AgNaSn2I6 in R3
functional: SevenNet-0 (machine-learned potential)
shear modulus (Hill average): 4.18 GPa
Young's modulus (Hill average): 11.11 GPa
elastic constant C11: 15.56 GPa
elastic constant C12: 7.94 GPa
elastic constant C13: 7.85 GPa
elastic constant C33: 18.61 GPa